* cubic PtNi3N [Pm-3m, #221]: HISS electronic DOS in a window of about ±0.4 eV centered on the Fermi energy 0.322 states/eV per atom
* orthorhombic ZnSeO3 [Pnma, #62], nitrogen incorporated on the oxygen sublattice (N_O), crystallographic site 8d, x/a = 0.19, y/b = 0.08, z/c = 0.37: HSE06 transition level ε(3+/2+) measured from the VBM 0.86 eV, transition level ε(3+/2+) measured down from the CBM 4.31 eV, transition level ε(0/-) measured from the VBM 1.74 eV, transition level ε(0/-) measured down from the CBM 3.43 eV
* rhombohedral MgS [R3m, #160], evaluated at temperature T = 300 K: r²SCAN frequency at 50% cumulative lattice thermal conductivity 93 cm⁻¹, frequency at 90% cumulative lattice thermal conductivity 171 cm⁻¹
* orthorhombic PdAg2Cl5 [Cmcm, #63]: r2SCAN+rVV10 orbital-resolved DOS at EF for Ag 4d (eV⁻¹ per Ag atom) 0.041, orbital-resolved DOS at EF for Pd 4d (eV⁻¹ per Pd atom) 0.23, orbital-resolved DOS at EF for Cl 3p (eV⁻¹ per Cl atom) 0.071
* Mg3ZnO4 [Pm-3m]: r2SCAN+rVV10 compression modulus 177 GPa
* tetragonal PtFe2Ti [P4/mmm, #123]: r²SCAN density of states at the Fermi level 0.66 per eV per atom
* orthorhombic AlAg4La [Cmmm, #65]: r²SCAN interband part of Im ε(ω) at a photon energy of 3 eV 6.0, interband part of Im ε(ω) at a photon energy of 5 eV 6.5
* beta-Dy2B4O9: r²SCAN hole effective mass at 12° from the normal to the ac plane 3.3 mₑ, mh* (6° from a) 11 mₑ, m* of holes at 5° from the normal to (001) 16 mₑ
* Zn4InSn [F-43m], 119Sn Mössbauer spectrum: r²SCAN isomer shift at Sn nuclei (CaSnO3 or SnO2 standard) 2.91 mm/s, ΔEQ(Sn) 0.00 mm/s
* orthorhombic Al14GaSi [Amm2, #38]: r²SCAN compression modulus 89 GPa
* cubic Mn3LiCs4Br12 [Im-3m, #229]: r2SCAN+U+rVV10 η of the EFG at Mn 0.00, magnitude of CQ(Mn) 22.2 MHz, frequency of the uppermost Mn NQR line 6.66 MHz
* PtSn/AlN(0001) interface: r²SCAN specific interface energy γi 2.20 J/m²
* GaPOSeS2 [P1]: MACE-MPA-0 (machine-learned potential) aggregate shear-wave velocity VS 2.143 km/s, elastic Debye temperature θD 247.7 K
* orthorhombic Zn3Rh4Fe [Pmmm, #47]: r²SCAN magnetization M 0.00 μB per atom
* tetragonal TaPb2ScO6 [P4/mmm, #123]: r²SCAN cell length a 4.056 Å, unit cell dimension c 8.197 Å, calculated density 9.065 g/cc, ⟨dNN⟩ 2.145 Å, minimum first-shell coordination distance d_min of Pb 2.713 Å, maximum first-shell bond length around lead 3.064 Å
* rhombohedral Au9Ag2Ca [R-3m, #166]: r²SCAN mean Bader effective charge QB of Ca 1.54 e, mean Bader effective charge QB of Ag 0.27 e, mean Bader effective charge QB of Au -0.23 e
* cubic ordered Mg0.75Cd0.25Po [P-43m, #215]: r2SCAN+rVV10 energy above the convex hull 3 meV/atom, cohesive energy of the solid 2.69 eV atom⁻¹, calculated density 5.78 g/cc, heat of formation with spin-orbit effects included -0.518 eV atom⁻¹
* ordered Hf0.6Zr0.4S0.4Se1.6, phosphorus incorporated on the selenium sublattice (P_Se) (site 4 of 8) in a sheet, doped with 6.25% phosphorus: HSE06 theoretical widest band gap in the vicinity of the Fermi level 1.020 eV, theoretical electronic gap between occupied and empty levels 0.000 eV
* tetragonal Pt2ThGe2 [P4/nmm, #129]: r²SCAN plasma energy ħω_p 4.21 eV, r.m.s. Fermi speed 5.97 ×10⁵ m/s, λ × ρ0 17.5 ×10⁻¹⁶ Ω m², ωp,min 2.95 eV, largest principal plasma frequency 4.71 eV, ρ × λ (best axis) 14.0 ×10⁻¹⁶ Ω m²
* orthorhombic VMgCuO4 [Cmcm, #63]: r²SCAN αV/3 at 300 K 12.9 10⁻⁶/K, average linear thermal expansion coefficient between 300 and 1000 K 14.5 10⁻⁶/K, fully quasi-harmonic thermal expansion coefficient at 300 K 14.3 10⁻⁶/K, Gruneisen constant at 300 K 1.69, isochoric temperature derivative of pressure at 300 K 4.8 MPa/K, relative volume increase due to zero-point motion 0.89 % of volume
* C5H4CuN2O4 [P21/c]: r2SCAN+rVV10 N 2p orbital occupancy per atom 3.6, DOS-weighted average of E − E_VBM over occupied N 2p states -6.26 eV, H 1s orbital occupancy per atom 0.6, DOS-weighted average of E − E_VBM over occupied H 1s states -7.84 eV
* KYO2 [R-3m], (0001) surface, ending in half a plane of K over O: r²SCAN (remark: The ionisation energy lies outside the usual range, so it may be wrong) γ_surf 0.78 J/m²
* monoclinic K2B2S7 [C2/c, #15]: r²SCAN ε(0) 6.0
* orthorhombic MnWTa2(100) [Pmma, #51], 8.9 Å thick film: PBEsol electronic DOS in a window of about ±0.2 eV centered on the Fermi energy 0.852 states/eV per atom
* tetragonal NiLaGe3 [I4mm, #107]: r²SCAN real part of the dielectric function at 633 nm -1.6, imaginary dielectric function ε2(633 nm) 27
* B2 CoZr [Pm-3m, #221]: r²SCAN directionally averaged linear thermal expansion coefficient αL at 100 K 4.9 10⁻⁶/K, directionally averaged linear thermal expansion coefficient αL at 200 K 7.0 10⁻⁶/K, directionally averaged linear thermal expansion coefficient αL at 300 K 7.5 10⁻⁶/K, directionally averaged linear thermal expansion coefficient αL at 400 K 7.7 10⁻⁶/K, directionally averaged linear thermal expansion coefficient αL at 500 K 7.8 10⁻⁶/K, directionally averaged linear thermal expansion coefficient αL at 700 K 7.8 10⁻⁶/K
* tetragonal TaGaSr2O6 [I4/m, #87]: HSE06 theoretical min. direct gap 5.73 eV
* triclinic Rh5CoNb4 [P-1, #2]: r²SCAN orbital-resolved DOS at EF for Nb 4d (eV⁻¹ per Nb atom) 0.84, orbital-resolved DOS at EF for Co 3d (eV⁻¹ per Co atom) 0.63, orbital-resolved DOS at EF for Rh 4d (eV⁻¹ per Rh atom) 0.47
* tetragonal Al3Ti [I4/mmm, #139], evaluated at temperature T = 600 K: r²SCAN third-order force as a percentage of the second-order force for classical thermal displacements 18, Γ_4ph as a percentage of Γ_total for heat-carrying phonons 25
* rhombohedral IrLaK3O6 [R-3c, #167]: r2SCANh magnetization M 0.00 μB per atom
* BaMg2FeH8 [P-3m1], holes: r2SCAN+SOC (remark: The holes are so heavy that they may hop rather than move in bands, which the calculation assumes) maximum S²σ/τ at 300 K 17 ×10¹⁰ W/(m K² s), maximum S²σ/τ at 600 K 20 ×10¹⁰ W/(m K² s), maximum S²σ/τ at 900 K 20 ×10¹⁰ W/(m K² s)
* orthorhombic Sb2Se3 [Fdd2, #43]: HSE06+SOC carrier concentration n = p in the undoped material at 300 K 2.1e+15 per cm³, carrier concentration n = p in the undoped material at 600 K 4.1e+17 per cm³, carrier concentration n = p in the undoped material at 900 K 4.1e+18 per cm³